Compound	Symmetry	Functional	Result
rhombohedral Hf1 S8 Sc3 Tl3	R-3m	DFT (r2SCAN)	principal EFG component Vzz at the Tl site -10.0 ×10²¹ V/m²; ηQ(Tl) 0.02; principal EFG component Vzz at the Sc site -0.48 ×10²¹ V/m²; ηQ(Sc) 0.66; Sc quadrupolar coupling magnitude 2.58 MHz; highest ν_NQR(Sc) 0.527 MHz
monoclinic K3 Np1 Se6 Sn2	C2/m	r²SCAN+rVV10	principal EFG component Vzz at the Sn site -0.57 ×10²¹ V/m²; ηQ(Sn) 0.14
trigonal F6 Li1 Np1 Tl1	P-31c	r²SCAN+U	principal EFG component Vzz at the F site 2.60 ×10²¹ V/m²; ηQ(F) 0.75
LiCe2NiS5	Cmc21	DFT (r2SCAN)	principal EFG component Vzz at the Li site -0.05 ×10²¹ V/m²; ηQ(Li) 0.95; Li quadrupolar coupling magnitude 0.052 MHz; highest ν_NQR(Li) 0.030 MHz; principal EFG component Vzz at the Ni site 4.40 ×10²¹ V/m²; ηQ(Ni) 0.98
orthorhombic Na1 Ni1 Pu2 S4	Cmcm	DFT (r2SCAN)	principal EFG component Vzz at the Na site 0.21 ×10²¹ V/m²; ηQ(Na) 0.18; Na quadrupolar coupling magnitude 0.535 MHz; highest ν_NQR(Na) 0.269 MHz; principal EFG component Vzz at the Ni site -3.64 ×10²¹ V/m²; ηQ(Ni) 0.75
orthorhombic Ce4 Cl2 O1 S4	Cmc21	DFT (r2SCAN)	principal EFG component Vzz at the O site 1.25 ×10²¹ V/m²; ηQ(O) 0.11; O quadrupolar coupling magnitude 0.772 MHz; highest ν_NQR(O) 0.231 MHz; principal EFG component Vzz at the Cl site -2.40 ×10²¹ V/m²; ηQ(Cl) 0.26
triclinic Ca2 F18 Zn7	P-1	DFT (r2SCAN)	principal EFG component Vzz at the Ca site 1.97 ×10²¹ V/m²; ηQ(Ca) 0.39; Ca quadrupolar coupling magnitude 1.95 MHz; highest ν_NQR(Ca) 0.411 MHz
trigonal Ba1 Mn1 P2 S8	P-3	DFT (r2SCAN)	principal EFG component Vzz at the Ba site 1.63 ×10²¹ V/m²; ηQ(Ba) 0.00; Ba quadrupolar coupling magnitude 9.32 MHz; highest ν_NQR(Ba) 4.66 MHz; principal EFG component Vzz at the Mn site -0.72 ×10²¹ V/m²; ηQ(Mn) 0.00
tetragonal Cu1 Ni1 Rh2	P4mm	DFT (r2SCAN)	principal EFG component Vzz at the Ni site -1.46 ×10²¹ V/m²; ηQ(Ni) 0.00; Ni quadrupolar coupling magnitude 5.71 MHz; highest ν_NQR(Ni) 2.85 MHz; principal EFG component Vzz at the Cu site 0.58 ×10²¹ V/m²; ηQ(Cu) 0.00
orthorhombic F6 N1 O2 Os1	Cmmm	r²SCAN+rVV10	principal EFG component Vzz at the O site 12.8 ×10²¹ V/m²; ηQ(O) 0.01
orthorhombic Au1 Ga1 Y1	Pnma	DFT (r2SCAN)	principal EFG component Vzz at the Y site 1.02 ×10²¹ V/m²; ηQ(Y) 0.50; principal EFG component Vzz at the Ga site 7.50 ×10²¹ V/m²; ηQ(Ga) 0.03; Ga quadrupolar coupling magnitude 31.0 MHz; highest ν_NQR(Ga) 15.5 MHz
orthorhombic Al1 Ir2 La1 Y1	Imm2	DFT (r2SCAN)	principal EFG component Vzz at the Al site 4.51 ×10²¹ V/m²; ηQ(Al) 0.46; Al quadrupolar coupling magnitude 16.0 MHz; highest ν_NQR(Al) 4.62 MHz
monoclinic K3 La2 S6 Sc1	C2/m	r²SCAN+rVV10	principal EFG component Vzz at the La site 7.14 ×10²¹ V/m²; ηQ(La) 0.02; La quadrupolar coupling magnitude 35.6 MHz; highest ν_NQR(La) 7.62 MHz; principal EFG component Vzz at the Sc site 0.22 ×10²¹ V/m²; ηQ(Sc) 0.59
trigonal Cl6 Li1 Ta1	P-31m	r²SCAN+rVV10	principal EFG component Vzz at the Li site 0.05 ×10²¹ V/m²; ηQ(Li) 0.00; Li quadrupolar coupling magnitude 0.048 MHz; highest ν_NQR(Li) 0.024 MHz; principal EFG component Vzz at the Ta site -3.25 ×10²¹ V/m²; ηQ(Ta) 0.00
orthorhombic C5H6AgN3O2	Fdd2	r²SCAN+rVV10	principal EFG component Vzz at the Ag site -18.8 ×10²¹ V/m²; ηQ(Ag) 0.18
orthorhombic Eu1 Pb2 Pd1	Cmcm	DFT (r2SCAN)	principal EFG component Vzz at the Eu site -6.43 ×10²¹ V/m²; ηQ(Eu) 0.48; Eu quadrupolar coupling magnitude 140 MHz; highest ν_NQR(Eu) 40.5 MHz; principal EFG component Vzz at the Pd site -3.17 ×10²¹ V/m²; ηQ(Pd) 0.67
Ba2PdCuAl6	R-3m	DFT (r2SCAN)	principal EFG component Vzz at the Ba site -11.8 ×10²¹ V/m²; ηQ(Ba) 0.00; Ba quadrupolar coupling magnitude 67.5 MHz; highest ν_NQR(Ba) 33.7 MHz; principal EFG component Vzz at the Pd site 0.18 ×10²¹ V/m²; ηQ(Pd) 0.00
orthorhombic Bi1 O9 P3	C2221	DFT (r2SCAN)	principal EFG component Vzz at the Bi site -12.0 ×10²¹ V/m²; ηQ(Bi) 0.96; Bi quadrupolar coupling magnitude 122 MHz; highest ν_NQR(Bi) 18.8 MHz
orthorhombic F8 Hg1 Li1 Zn2	Cmmm	DFT (r2SCAN)	principal EFG component Vzz at the Li site -0.039 ×10²¹ V/m²; Li quadrupolar coupling magnitude 0.038 MHz; highest ν_NQR(Li) 0.020 MHz; principal EFG component Vzz at the Zn site 4.58 ×10²¹ V/m²; ηQ(Zn) 0.79
tetragonal H8 N2 O8 V3	P4bm	r²SCAN+U+rVV10	principal EFG component Vzz at the N site -0.55 ×10²¹ V/m²; ηQ(N) 0.22; N quadrupolar coupling magnitude 0.272 MHz; highest ν_NQR(N) 0.219 MHz
Ba3Sr3In2Ga	P-62m	DFT (r2SCAN)	principal EFG component Vzz at the Ga site 2.55 ×10²¹ V/m²; ηQ(Ga) 0.00; Ga quadrupolar coupling magnitude 10.6 MHz; highest ν_NQR(Ga) 5.28 MHz
hexagonal Ag5 Eu1	P6/mmm	DFT (r2SCAN)	principal EFG component Vzz at the Eu site 8.78 ×10²¹ V/m²; ηQ(Eu) 0.00; Eu quadrupolar coupling magnitude 192 MHz; highest ν_NQR(Eu) 57.5 MHz
monoclinic C3H3NOS2	P21/c	r²SCAN+rVV10	principal EFG component Vzz at the O site -13.8 ×10²¹ V/m²; ηQ(O) 0.26; O quadrupolar coupling magnitude 8.54 MHz; highest ν_NQR(O) 2.53 MHz; principal EFG component Vzz at the N site -5.14 ×10²¹ V/m²; ηQ(N) 0.52
orthorhombic Ga1 Hf2 Pd1	Amm2	DFT (r2SCAN)	principal EFG component Vzz at the Pd site 10.9 ×10²¹ V/m²; ηQ(Pd) 0.07; Pd quadrupolar coupling magnitude 174 MHz; highest ν_NQR(Pd) 52.3 MHz; principal EFG component Vzz at the Ga site 7.83 ×10²¹ V/m²; ηQ(Ga) 0.03